GGA-PBEsol predicts that InGa3As2Sb2 (space group R3m, #160) has a softest optical mode frequency at q = 0 (negative if unstable) of 29.12 1/cm. GGA-PBEsol predicts that Ag2GeTe2S (space group Cmc21, #36) has a softest optical mode frequency at q = 0 (negative if unstable) of 24.61 1/cm. rVV10 gives HfTiSe2Te2 (space group Pm, #6) (+0.5% (100) biaxial strain) a softest optical mode frequency at q = 0 (negative if unstable) of 60.38 1/cm. HSE gives PtNi2Al3 (space group P4/mmm) a softest optical mode frequency at q = 0 (negative if unstable) of 85.63 1/cm. r²SCAN predicts that pyrochlore-type scandium pyrosilicate (-3% (111) biaxial strain) (remark: doubtful: two programs disagree under PBEsol) has a softest optical mode frequency at q = 0 (negative if unstable) of -62.78 1/cm. SevenNet-0 (machine-learned potential) gives Ag4CuGaAs (space group P4/mmm, #123) (remark: doubtful: it relaxed to a cell whose proportions differ from the given one's by over 8%) a softest optical mode frequency at q = 0 (negative if unstable) of 53.30 1/cm. HSE06+D3(BJ) gives LiSbS2 (space group Pnma, #62) a softest optical mode frequency at q = 0 (negative if unstable) of 10.67 1/cm. GGA-PBEsol gives ordered AlAs0.5Sb0.5 (space group I-42d, #122) (-1.2% (001) biaxial strain) a softest optical mode frequency at q = 0 (negative if unstable) of 70.65 1/cm, an isotropic average of the lattice thermal conductivity tensor at 300 K of 29.53 W/(m K), a phonon thermal conductivity κph in the plane normal to c at 300 K of 29.68 W/(m K), a c-axis phonon thermal conductivity κph at T = 300 K of 29.22 W/(m K) and a mean phonon thermal conductivity κph at 300 K, excluding phonon-isotope scattering of 29.96 W/(m K). r²SCAN gives MgZr3N (space group Pmmm, #47) (P = 12 GPa) a softest optical mode frequency at q = 0 (negative if unstable) of 139.8 1/cm. PET-MAD-S 1.6 (machine-learned potential) gives α-titanium (space group P63/mmc, #194) (under biaxial strain of +2.4% in the (10-10) plane, other dimensions fixed) a softest optical mode frequency at q = 0 (negative if unstable) of 119.9 1/cm. r²SCAN gives MgLaAg2Hg2 (space group P-3m1, #164) a softest optical mode frequency at q = 0 (negative if unstable) of 28.14 1/cm. optPBE-vdW predicts that MgZn5S4Se2 (space group P3m1, #156) has a softest optical mode frequency at q = 0 (negative if unstable) of 38.44 1/cm. PET-OMAD-S (machine-learned potential) predicts that Au4AgIn (space group C2/m) has a softest optical mode frequency at q = 0 (negative if unstable) of 54.84 1/cm. GGA-PBEsol predicts that Al5AsSb4 (space group R3m) (at 1.5 GPa) has a softest optical mode frequency at q = 0 (negative if unstable) of 36.42 1/cm, an isotropic average of the lattice thermal conductivity tensor at 300 K of 24.54 W/(m K), a phonon thermal conductivity κph in the plane normal to c at 300 K of 26.20 W/(m K) and a mean phonon thermal conductivity κph at 300 K, excluding phonon-isotope scattering of 24.88 W/(m K). r²SCAN gives SnS2 (stannic sulfide) (space group Pnnm, #58) a softest optical mode frequency at q = 0 (negative if unstable) of -133.4 1/cm. GGA-PBEsol gives ordered W0.75Mo0.25C (space group P-6m2, #187) a softest optical mode frequency at q = 0 (negative if unstable) of 122.5 1/cm, an e-ph resistivity at 300 K (I ∥ ab) of 9.635 uOhm cm, a phonon-limited resistivity along the c axis at 300 K of 12.55 uOhm cm, an electron-phonon coupling parameter of 0.157 and an electron MFP at 300 K of 24.02 nm.